crystal & symmetry & method & bulk modulus [GPa] \\
\hline
rhombohedral Tl₂O (thallium oxide) & R-3m & r²SCAN+rVV10 & 29 \\
monoclinic CaCoF₅ (calcium cobalt fluoride) & C2/c & r²SCAN+U & 79 \\
rhombohedral La₂SbTe & R-3m & DFT (LDA) & 64 \\
ZrPdGe & P-6m2 & DFT-PBEsol & 158 \\